{"compound": "Al4NSb3", "space_group": "I-42m", "method": "r²SCAN", "unit cell volume (16 atoms) [Å³]": 366.4}
{"compound": "W3Pd2", "space_group": "I4/mmm", "method": "PBEsol", "unit cell volume [Å³]": 150.7, "number of formula units Z": 2}
{"compound": "SrRhF6", "space_group": "R-3", "method": "PBEsol", "unit cell volume (hexagonal axes, Z = 3) [Å³]": 407.2}
{"compound": "ordered Ge0.75Si0.25", "space_group": "P3m1", "method": "PET-OMAD-S (machine-learned potential)", "unit cell volume (4 atoms) [Å³]": 87.81, "volume per atom [Å³]": 21.95}
{"compound": "hexagonal perovskite BaNiO3", "method": "r²SCAN", "unit cell volume (10 atoms) [Å³]": 132.1}
{"compound": "YInS2", "space_group": "C2/m", "method": "r2SCAN+rVV10", "unit cell volume (48 atoms) [Å³]": 1256}
{"compound": "ReB2-type RuB2", "space_group": "P63/mmc", "method": "r²SCAN", "unit cell volume [Å³]": 53.19, "number of atoms in the cell": 6}
{"compound": "SiSO", "space_group": "I212121", "method": "r²SCAN", "unit cell volume (12 atoms) [Å³]": 221.9}